Formula & Symmetry & Method & Result \\
\hline
scrutinyite-type O$_2$Sn & - & MACE-MPA-0 (machine-learned potential) & unit cell volume (12 atoms) 147.4 Å³; volume per atom 12.29 Å³ \\
CrInMgSe$_4$ & Imma, No. 74 & r2SCAN meta-GGA & unit cell volume 671.2 Å³; number of atoms in the cell 28 \\
Ga$_5$H$_2$Si$_3$Sr$_5$ & R3m, No. 160 & GGA-PBEsol & unit cell volume (hexagonal axes) 1003 Å³; number of atoms in the cell 45 \\
B$_2$ReW$_3$ & Fmm2, No. 42 & r2SCAN meta-GGA & unit cell volume (24 atoms) 289.4 Å³ \\
Br$_4$PdRbTl & Pmmm, No. 47 & r²SCAN+rVV10 & unit cell volume 242.5 Å³; number of formula units Z 1; volume per atom 34.64 Å³ \\
BaCaCu$_2$Si$_2$ & P-3m1, No. 164 & GGA-PBEsol & unit cell volume 130.3 Å³; number of formula units Z 1 \\
Ge$_2$Si$_4$W$_3$ & C2/m, No. 12 & MACE-MPA-0 (machine-learned potential) & unit cell volume 253.4 Å³; number of formula units Z 2 \\
CdI2-type GeI$_2$ & P-3m1, No. 164 & r²SCANh & unit cell volume 112.8 Å³; number of formula units Z 1 \\
ordered InP$_{0.25}$As$_{0.5}$Sb$_{0.25}$ & I-4, No. 82 & GFN1-xTB (tight binding) & unit cell volume 465.4 Å³; number of atoms in the cell 16 \\
Ga$_2$NiZr$_6$ & P-62m, No. 189 & r²SCAN+rVV10 & unit cell volume 177.8 Å³; number of atoms in the cell 9; volume per atom 19.75 Å³ \\
PReRuV & I-4, No. 82 & r2SCAN meta-GGA & unit cell volume 419.2 Å³; number of formula units Z 8 \\
rhombohedral LuGa15As12P4 & R3m, #160 & r²SCANh & unit cell volume (hexagonal axes, 96 atoms) 2159 Å³ \\
CuN$_2$NiSr$_2$ & P2$_1$/m, No. 11 & r2SCAN meta-GGA & unit cell volume (Z = 6) 631.8 Å³ \\
Ba$_3$NiO$_6$Zn$_2$ & C2, No. 5 & PET-OMat-S+D3(BJ) (machine-learned potential) & unit cell volume 409.6 Å³; number of formula units Z 2; volume per atom 17.07 Å³ \\
GeS$_5$Sn$_4$ & I4, No. 79 & GGA-PBEsol & unit cell volume 460.2 Å³; number of formula units Z 2 \\
O$_2$Ti (anatase) & - & rev-vdW-DF2 & unit cell volume 138.1 Å³; number of atoms in the cell 12 \\